Simulation summary

According to r2SCAN+rVV10, Ir(110)/TaIr3(110), lattice match 2 has a work of separation of 7.56 J m⁻², a minimum distance across the interface d_min of 2.74 angstrom and a ΔΦ (film relative to the substrate) of 0.944 eV. At the r2SCAN+rVV10 level, C13H13N4O7P (P-1, No. 2) shows a distance between the nearest hydrogen and nitrogen atoms of 1.03 angstrom, a distance between the nearest carbon and hydrogen atoms of 1.08 angstrom, a NN C–C separation of 1.22 angstrom, a distance between the nearest oxygen and nitrogen atoms of 1.23 angstrom, a distance between the nearest carbon and nitrogen atoms of 1.30 angstrom and a distance between the nearest carbon and oxygen atoms of 1.45 angstrom. According to r2SCAN+rVV10, amorphous arsenic-tellurium (37 at.% As and 63 at.% Te) (remark: a learned potential made the glass; its conductivities tend to be high) has a k_min(300 K) in the Cahill-Pohl model of 0.24 W/m-K, a Cahill-Pohl minimum thermal conductivity at high temperature of 0.24 W/m-K, a longitudinal sound velocity of 2.16 km/s and a shear wave speed of 1.18 km/s. According to r2SCAN meta-GGA, AsLiMoO6 (P21, No. 4) has an energy above the convex hull of 19 meV/atom, a cohesive energy per atom of 4.87 eV/atom and a density of 4.01 g/cc. Measurements on AsLiMoO6 (Pna21) find a density of 4.35 g/cm³ (directly measured density).